With r2SCAN meta-GGA, we obtain for ZrPdZn (#194) an energy above hull (E$_{hull}$) of 0.0 meV atom⁻¹, a cohesive energy E$_{c}$ of 4.35 eV per atom, a density of states at the Fermi level of 0.64 per eV per atom, a Sommerfeld parameter γ from the bare DOS at E$_{F}$ of 4.53 mJ/(mol K²) and a crystal density of 8.76 g cm⁻³.
Calculations on V$_{2}$S$_{3}$ (#2) with r2SCAN meta-GGA yield an energy above hull (E$_{hull}$) of 18 meV atom⁻¹, a cohesive energy E$_{c}$ of 4.86 eV per atom, a density of states at the Fermi level of 0.26 per eV per atom, a Sommerfeld parameter γ from the bare DOS at E$_{F}$ of 3.10 mJ/(mol K²) and a crystal density of 3.82 g cm⁻³. Experimentally, V2S3 (phase not stated) has a density of 4.72 g/cm³ (294 K).
Calculations on SrHfZrIr2 (I-4m2) with r2SCAN meta-GGA yield an energy above hull (E$_{hull}$) of 57 meV atom⁻¹, a cohesive energy E$_{c}$ of 6.39 eV per atom, a density of states at the Fermi level of 0.72 per eV per atom, a Sommerfeld parameter γ from the bare DOS at E$_{F}$ of 8.50 mJ/(mol K²), a crystal density of 10.76 g cm⁻³ and a SOC-corrected formation energy of -0.772 eV per atom.
Calculations on SrLaAuGe (F-43m) with r2SCAN meta-GGA yield an energy above hull (E$_{hull}$) of 83 meV atom⁻¹, a cohesive energy E$_{c}$ of 4.07 eV per atom, a density of states at the Fermi level of 0.06 per eV per atom, a Sommerfeld parameter γ from the bare DOS at E$_{F}$ of 0.52 mJ/(mol K²), a crystal density of 7.56 g cm⁻³ and a SOC-corrected formation energy of -0.805 eV per atom.
Calculations on Ta$_{2}$Ru$_{3}$Ge (#123) with r2SCAN meta-GGA yield an energy above hull (E$_{hull}$) of 110 meV atom⁻¹, a cohesive energy E$_{c}$ of 6.78 eV per atom, a density of states at the Fermi level of 0.61 per eV per atom, a Sommerfeld parameter γ from the bare DOS at E$_{F}$ of 8.64 mJ/(mol K²), a crystal density of 13.63 g cm⁻³ and a SOC-corrected formation energy of -0.338 eV per atom.
With r2SCAN meta-GGA, we obtain for WFeB3 (Cmcm) an energy above hull (E$_{hull}$) of 139 meV atom⁻¹, a cohesive energy E$_{c}$ of 6.43 eV per atom, a density of states at the Fermi level of 0.34 per eV per atom, a Sommerfeld parameter γ from the bare DOS at E$_{F}$ of 3.95 mJ/(mol K²), a crystal density of 10.69 g cm⁻³ and a SOC-corrected formation energy of -0.172 eV per atom.
Calculations on Ti$_{6}$Ga$_{2}$N (#139) with r2SCAN meta-GGA yield an energy above hull (E$_{hull}$) of 62 meV atom⁻¹, a cohesive energy E$_{c}$ of 5.03 eV per atom, a density of states at the Fermi level of 0.65 per eV per atom, a Sommerfeld parameter γ from the bare DOS at E$_{F}$ of 13.86 mJ/(mol K²) and a crystal density of 5.49 g cm⁻³.
With r2SCAN+rVV10, we obtain for FeWTe$_{2}$ (#156) an energy above hull (E$_{hull}$) of 170 meV atom⁻¹, a cohesive energy E$_{c}$ of 4.51 eV per atom, a density of states at the Fermi level of 0.011 per eV per atom, a Sommerfeld parameter γ from the bare DOS at E$_{F}$ of 0.12 mJ/(mol K²), a crystal density of 8.98 g cm⁻³ and a SOC-corrected formation energy of 0.097 eV per atom.
With r2SCAN meta-GGA, we obtain for Ba$_{3}$Pd$_{4}$In$_{7}$ (#12) an energy above hull (E$_{hull}$) of 54 meV atom⁻¹, a cohesive energy E$_{c}$ of 3.43 eV per atom, a density of states at the Fermi level of 0.44 per eV per atom, a Sommerfeld parameter γ from the bare DOS at E$_{F}$ of 14.6 mJ/(mol K²) and a crystal density of 7.68 g cm⁻³.
With r2SCAN meta-GGA, we obtain for Mg$_{5}$Ag$_{4}$Ga (#123) an energy above hull (E$_{hull}$) of 10 meV atom⁻¹, a cohesive energy E$_{c}$ of 2.48 eV per atom, a density of states at the Fermi level of 0.29 per eV per atom, a Sommerfeld parameter γ from the bare DOS at E$_{F}$ of 6.9 mJ/(mol K²) and a crystal density of 5.70 g cm⁻³.
With r2SCAN meta-GGA, we obtain for BaScB$_{12}$ (#225) an energy above hull (E$_{hull}$) of 86 meV atom⁻¹, a cohesive energy E$_{c}$ of 6.11 eV per atom, a density of states at the Fermi level of 0.10 per eV per atom, a Sommerfeld parameter γ from the bare DOS at E$_{F}$ of 3.4 mJ/(mol K²) and a crystal density of 3.59 g cm⁻³.
With r2SCAN meta-GGA, we obtain for Ti$_{2}$Ni$_{9}$Pt (#123) an energy above hull (E$_{hull}$) of 82 meV atom⁻¹, a cohesive energy E$_{c}$ of 5.04 eV per atom, a density of states at the Fermi level of 0.84 per eV per atom, a Sommerfeld parameter γ from the bare DOS at E$_{F}$ of 23.8 mJ/(mol K²), a crystal density of 9.83 g cm⁻³ and a SOC-corrected formation energy of -0.297 eV per atom.
Calculations on Y$_{3}$V$_{2}$N$_{6}$ (#139) with r2SCAN meta-GGA yield an energy above hull (E$_{hull}$) of 0.0 meV atom⁻¹, a cohesive energy E$_{c}$ of 6.16 eV per atom, a density of states at the Fermi level of 0.21 per eV per atom, a Sommerfeld parameter γ from the bare DOS at E$_{F}$ of 5.5 mJ/(mol K²) and a crystal density of 5.60 g cm⁻³.
Calculations on VSiTe$_{3}$ (#2) with r2SCAN+rVV10 yield an energy above hull (E$_{hull}$) of 25 meV atom⁻¹, a cohesive energy E$_{c}$ of 3.79 eV per atom, a density of states at the Fermi level of 0.31 per eV per atom, a Sommerfeld parameter γ from the bare DOS at E$_{F}$ of 3.65 mJ/(mol K²), a crystal density of 5.56 g cm⁻³ and a SOC-corrected formation energy of -0.333 eV per atom.
Calculations on La$_{2}$MgPt$_{4}$Sn$_{3}$ (#115) with r2SCAN meta-GGA yield an energy above hull (E$_{hull}$) of 44 meV atom⁻¹, a cohesive energy E$_{c}$ of 5.19 eV per atom, a density of states at the Fermi level of 0.48 per eV per atom, a Sommerfeld parameter γ from the bare DOS at E$_{F}$ of 11.3 mJ/(mol K²), a crystal density of 10.65 g cm⁻³ and a SOC-corrected formation energy of -0.955 eV per atom.
With r2SCAN meta-GGA, we obtain for Mg$_{3}$Pd$_{4}$Sn (#139) an energy above hull (E$_{hull}$) of 5 meV atom⁻¹, a cohesive energy E$_{c}$ of 3.79 eV per atom, a density of states at the Fermi level of 0.36 per eV per atom, a Sommerfeld parameter γ from the bare DOS at E$_{F}$ of 6.72 mJ/(mol K²), a crystal density of 7.88 g cm⁻³ and a SOC-corrected formation energy of -0.690 eV per atom.
Calculations on CrAm$_{6}$Si$_{2}$S$_{14}$ (#143) with r2SCAN meta-GGA yield an energy above hull (E$_{hull}$) of 0.0 meV atom⁻¹, a cohesive energy E$_{c}$ of 4.60 eV per atom, a density of states at the Fermi level of 0.46 per eV per atom, a Sommerfeld parameter γ from the bare DOS at E$_{F}$ of 25.1 mJ/(mol K²), a crystal density of 6.65 g cm⁻³ and a SOC-corrected formation energy of -1.677 eV per atom.
With r2SCAN meta-GGA, we obtain for TiCoPtZn (#216) an energy above hull (E$_{hull}$) of 0.0 meV atom⁻¹, a cohesive energy E$_{c}$ of 4.78 eV per atom, a density of states at the Fermi level of 0.32 per eV per atom, a Sommerfeld parameter γ from the bare DOS at E$_{F}$ of 3.00 mJ/(mol K²), a crystal density of 11.1 g cm⁻³ and a SOC-corrected formation energy of -0.633 eV per atom.
Calculations on Ca$_{5}$Pd$_{2}$Sb (#140) with r2SCAN meta-GGA yield an energy above hull (E$_{hull}$) of 24 meV atom⁻¹, a cohesive energy E$_{c}$ of 3.41 eV per atom, a density of states at the Fermi level of 0.46 per eV per atom, a Sommerfeld parameter γ from the bare DOS at E$_{F}$ of 8.72 mJ/(mol K²), a crystal density of 3.98 g cm⁻³ and a SOC-corrected formation energy of -0.766 eV per atom.
Calculations on Zr2Se3 (C2/m) with r2SCAN meta-GGA yield an energy above hull (E$_{hull}$) of 12 meV atom⁻¹, a cohesive energy E$_{c}$ of 5.37 eV per atom, a density of states at the Fermi level of 0.50 per eV per atom, a Sommerfeld parameter γ from the bare DOS at E$_{F}$ of 5.95 mJ/(mol K²) and a crystal density of 5.99 g cm⁻³.
Calculations on Ti$_{4}$NiCu (#123) with r2SCAN meta-GGA yield an energy above hull (E$_{hull}$) of 1 meV atom⁻¹, a cohesive energy E$_{c}$ of 4.74 eV per atom, a density of states at the Fermi level of 0.58 per eV per atom, a Sommerfeld parameter γ from the bare DOS at E$_{F}$ of 8.16 mJ/(mol K²) and a crystal density of 5.85 g cm⁻³.
Calculations on Ba3Mg9Zn2 (Immm) with r2SCAN meta-GGA yield an energy above hull (E$_{hull}$) of 92 meV atom⁻¹, a cohesive energy E$_{c}$ of 1.77 eV per atom, a density of states at the Fermi level of 0.61 per eV per atom, a Sommerfeld parameter γ from the bare DOS at E$_{F}$ of 20.2 mJ/(mol K²) and a crystal density of 3.01 g cm⁻³.
With r2SCAN meta-GGA, we obtain for Zr$_{3}$Cu$_{2}$Zn (#227) an energy above hull (E$_{hull}$) of 57 meV atom⁻¹, a cohesive energy E$_{c}$ of 4.55 eV per atom, a density of states at the Fermi level of 1.02 per eV per atom, a Sommerfeld parameter γ from the bare DOS at E$_{F}$ of 14.40 mJ/(mol K²) and a crystal density of 7.43 g cm⁻³.
With r2SCAN+rVV10, we obtain for K$_{3}$Ce$_{3}$CdS$_{8}$ (#12) an energy above hull (E$_{hull}$) of 84 meV atom⁻¹, a cohesive energy E$_{c}$ of 4.54 eV per atom, a density of states at the Fermi level of 0.90 per eV per atom, a Sommerfeld parameter γ from the bare DOS at E$_{F}$ of 31.9 mJ/(mol K²) and a crystal density of 3.54 g cm⁻³.
Calculations on Ti$_{5}$RhPd$_{4}$ (#123) with r2SCAN meta-GGA yield an energy above hull (E$_{hull}$) of 28 meV atom⁻¹, a cohesive energy E$_{c}$ of 5.12 eV per atom, a density of states at the Fermi level of 0.88 per eV per atom, a Sommerfeld parameter γ from the bare DOS at E$_{F}$ of 20.7 mJ/(mol K²) and a crystal density of 8.32 g cm⁻³.
Calculations on Ta2CrFe (Cmcm) with r2SCAN meta-GGA yield an energy above hull (E$_{hull}$) of 142 meV atom⁻¹, a cohesive energy E$_{c}$ of 5.92 eV per atom, a density of states at the Fermi level of 0.88 per eV per atom, a Sommerfeld parameter γ from the bare DOS at E$_{F}$ of 8.28 mJ/(mol K²), a crystal density of 13.16 g cm⁻³ and a SOC-corrected formation energy of 0.082 eV per atom.
With r2SCAN meta-GGA, we obtain for MnCoPt$_{2}$ (#123) an energy above hull (E$_{hull}$) of 36 meV atom⁻¹, a cohesive energy E$_{c}$ of 5.26 eV per atom, a density of states at the Fermi level of 0.38 per eV per atom, a Sommerfeld parameter γ from the bare DOS at E$_{F}$ of 3.56 mJ/(mol K²), a crystal density of 14.85 g cm⁻³ and a SOC-corrected formation energy of -0.412 eV per atom.
Calculations on C14 PrOs$_{2}$ with r2SCAN meta-GGA (remark: 4f levels left out) yield an energy above hull (E$_{hull}$) of 9 meV atom⁻¹, a density of states at the Fermi level of 0.97 per eV per atom, a Sommerfeld parameter γ from the bare DOS at E$_{F}$ of 6.87 mJ/(mol K²), a crystal density of 15.21 g cm⁻³ and a SOC-corrected formation energy of -0.112 eV per atom.
Calculations on MnNi2Pd9 (P4/mmm) with r2SCAN meta-GGA yield an energy above hull (E$_{hull}$) of 39 meV atom⁻¹, a cohesive energy E$_{c}$ of 4.22 eV per atom, a density of states at the Fermi level of 1.07 per eV per atom, a Sommerfeld parameter γ from the bare DOS at E$_{F}$ of 30.1 mJ/(mol K²) and a crystal density of 10.95 g cm⁻³.
With r2SCAN meta-GGA, we obtain for Sc$_{7}$Zr$_{5}$ (#8) an energy above hull (E$_{hull}$) of 69 meV atom⁻¹, a cohesive energy E$_{c}$ of 4.66 eV per atom, a density of states at the Fermi level of 1.16 per eV per atom, a Sommerfeld parameter γ from the bare DOS at E$_{F}$ of 32.9 mJ/(mol K²) and a crystal density of 4.43 g cm⁻³.
With r2SCAN meta-GGA, we obtain for LiHf$_{2}$Al$_{9}$ (#123) an energy above hull (E$_{hull}$) of 18 meV atom⁻¹, a cohesive energy E$_{c}$ of 4.19 eV per atom, a density of states at the Fermi level of 0.38 per eV per atom, a Sommerfeld parameter γ from the bare DOS at E$_{F}$ of 10.8 mJ/(mol K²), a crystal density of 5.09 g cm⁻³ and a SOC-corrected formation energy of -0.306 eV per atom.
Calculations on L11 PdPt (R-3m) with r2SCAN meta-GGA yield an energy above hull (E$_{hull}$) of 0.0 meV atom⁻¹, a cohesive energy E$_{c}$ of 4.93 eV per atom, a density of states at the Fermi level of 1.80 per eV per atom, a Sommerfeld parameter γ from the bare DOS at E$_{F}$ of 8.50 mJ/(mol K²), a crystal density of 16.62 g cm⁻³ and a SOC-corrected formation energy of -0.044 eV per atom.